First-principles data

We ran DFT (r2SCAN) on MoSBr (F$\bar{4}$3m, No. 216) and found that its enthalpy of formation is -0.92 eV atom⁻¹.
When NbAl3CN3 (P3m1) is calculated with PET-OMat-S (machine-learned potential), the enthalpy of formation is -0.69 eV atom⁻¹.
We ran DFT (r2SCAN) on FeRhBe2 (Fm-3m) and found that its enthalpy of formation is -0.34 eV atom⁻¹.
When KRbSi$_6$As$_6$ (Pmc2$_1$, No. 26) is calculated with r²SCAN+rVV10, the enthalpy of formation is -0.33 eV atom⁻¹.
When PtBaTeS$_6$ (P$\bar{3}$1c, No. 163) is calculated with DFT (r2SCAN), the enthalpy of formation is -0.55 eV atom⁻¹.
When cubic Laves phase Ir$_2$Lu is calculated with revPBE+D3, the enthalpy of formation is -0.75 eV atom⁻¹.
We ran DFT (r2SCAN) on ZnAg$_6$Mg$_2$ (P4$_2$/mnm, No. 136) and found that its enthalpy of formation is -0.12 eV atom⁻¹.
When Zn$_3$Ru$_4$Ta (P4/mmm, No. 123) (spin polarization neglected) is calculated with DFT (r2SCAN), the enthalpy of formation is -0.15 eV atom⁻¹.
When GeSb4Te6S (P-3m1) is calculated with r²SCAN+rVV10, the enthalpy of formation is -0.14 eV atom⁻¹.
We ran DFT (r2SCAN) on Sn4Ge2Si3C3 (Cm) and found that its enthalpy of formation is 0.64 eV atom⁻¹.
When Al$_3$GaO$_6$ (P$\bar{1}$, No. 2) is calculated with DFT (r2SCAN), the enthalpy of formation is -2.99 eV atom⁻¹.
We ran DFT (r2SCAN) on IrPTe (Pbca, No. 61) and found that its enthalpy of formation is -0.55 eV atom⁻¹.